{"formula": "Ag3AuSe2", "sg": "R32", "xc": "DFT (r2SCAN)", "minimum optical phonon frequency ω_min at the Γ point (imaginary modes negative) [cm⁻¹]": 25.50}
{"formula": "BaSnF6", "sg": "R-3, #148", "case": "point defect Ni_Sn", "xc": "r2SCAN with HSE06 band edges", "no. of unpaired e⁻ (charge +1)": 1, "no. of unpaired e⁻ (charge 0)": 0.00, "no. of unpaired e⁻ (charge -2)": 2, "no. of unpaired e⁻ (charge -4)": 2}
{"formula": "amorphous Ta68Nb18Al14 oxide", "xc": "r2SCAN+rVV10", "remark": "a learned potential made the glass", "volumetric mass density [g cm⁻³]": 6.60}
{"formula": "Au2GeS3", "sg": "Cmc21", "xc": "r2SCAN+rVV10", "Au 5d PDOS per atom integrated over occupied states": 9.6, "VBM-referenced center of mass of the occupied Au 5d partial DOS [eV]": -3.44, "Ge 4s PDOS per atom integrated over occupied states": 1.2, "VBM-referenced center of mass of the occupied Ge 4s partial DOS [eV]": -11.03, "Ge 4p PDOS per atom integrated over occupied states": 2.2, "S 3p PDOS per atom integrated over occupied states": 4.5}